First-principles data

A neutral missing Cd atom (site 2 of 3) in Mg2Cd4S3Se3 (P2/m, #10) (pure-element reservoirs, 24-atom supercell) was studied in r2SCAN, where its formation energy equals 3.10 eV.
Within r²SCAN with HSE06 band edges, P at the S position in defect-spinel aluminium sulphide (site multiplicity 16, Wyckoff letter h, frac. coords 0 0.02 0.41) (remark: further charges may be stable) is found to have a PL FWHM (300 K, electron capture, initial charge 0) of 0.50 eV.
Cs2LuGaO4 (I-4, #82) was studied in r²SCANh, where its volume equals 20.2 A^3/atom.
Li2GeMo3O8 (P6_3mc, #186) was studied in r²SCAN+U, where its density equals 5.87 g/cm3.
MgHfIrPd (F-43m) was studied in r2SCAN, where its K_0 equals 169 GPa.
Mobile electrons in AgPSe3 (C2/m, #12) was studied in HSE06 with spin–orbit coupling, where its S (300 K, doping 1e+18 cm⁻³) equals -533 uV/K, its S (300 K, doping 1e+19 cm⁻³) equals -340 uV/K, its S (300 K, doping 1e+20 cm⁻³) equals -176 uV/K and its S (300 K, doping 1e+21 cm⁻³) equals -77 uV/K.
YSbOSe2 (P4/nmm, #129) was studied in r²SCAN+rVV10, where its bulk interlayer spacing equals 14.32 Å and its shortest interlayer contact equals 3.54 Å.
Within r2SCAN, LaIrPtGe2 (P4/nmm, #129) is found to have a per-atom electron population of the occupied La(5d) states of 2.1, a barycentre of the filled part of the La 5d band referenced to the Fermi energy of -3.00 eV, a per-atom electron population of the occupied La(4f) states of 0.2, a barycentre of the filled part of the La 4f band referenced to the Fermi energy of -2.25 eV, a per-atom electron population of the occupied Ir(5d) states of 8.0 and a barycentre of the filled part of the Ir 5d band referenced to the Fermi energy of -3.19 eV.
Within r²SCAN with spin–orbit coupling, FeAs4 (C2/m, #12) (remark: The undoped crystal's own electrons and holes change the coefficient by 10 μV/K or more up to 10¹⁸ per cm³ at 300 K, up to 10¹⁹ at 600 K and up to 10²⁰ at 900 K, and the second set's often at heavier doping and lower temperature too. Those values hang on the gap, and on giving electrons and holes the same relaxation time. r2SCAN usually makes a gap too narrow. HSE06 gives these bands a gap of 0.66 eV) is found to have a σ/τ (undoped, 300 K) of 0.030 ×10¹⁸ per Ω m s, a σ/τ (undoped, 600 K) of 0.66 ×10¹⁸ per Ω m s and a σ/τ (undoped, 900 K) of 2.7 ×10¹⁸ per Ω m s.
Within r²SCAN with HSE06 band edges, Zn vacancy in Ag2ZnSnS4 (I-4) (in the growth that favours it most) is found to have a defect formation energy of the +2 charge state for E_F at the valence band edge of 1.63 eV, a defect formation energy of the 0 charge state for E_F at the valence band edge of 1.58 eV and a defect formation energy of the -2 charge state for E_F at the valence band edge of 2.99 eV.
Within r²SCAN+rVV10, the (110) facet of cesium hexachloroiridate (Cs2IrCl6) (Fm-3m, #225) (2 Cl termination above Cs2IrCl2, from the bulk band edges) is found to have a valence band maximum below the vacuum level of 6.24 eV.
BaTm2NiO5 (Pnma) was studied in HSE06 (remark: 4f levels left out), where its calculated direct band gap equals 3.40 eV.